{"formula": "cubic RuCoMnTa", "sg": "#216", "xc": "r2SCAN", "unsigned on-site spin magnetic moment (Ta, w/ SOC) [μ_B]": 0.16, "unsigned on-site spin magnetic moment (Mn, w/ SOC) [μ_B]": 3.71, "unsigned on-site spin magnetic moment (Co, w/ SOC) [μ_B]": 1.34, "unsigned on-site spin magnetic moment (Ru, w/ SOC) [μ_B]": 0.36, "total spin moment (SOC included) [μB per formula unit]": 4.99}
{"formula": "Ni5Rh5Ir2", "sg": "C2/m", "xc": "r2SCAN", "unsigned on-site spin magnetic moment (Ir, w/ SOC) [μ_B]": 0.33, "total spin moment (SOC included) [μB per formula unit]": 5.39}